Formula; Symmetry; Method; Hyperbolic window width [eV]; Absorptive part ε2 of the interband dielectric function averaged from 800 to 2500 nm
Ca2La4Bi3N2; I4/mmm; r2SCAN+rVV10; 0.08; 3.2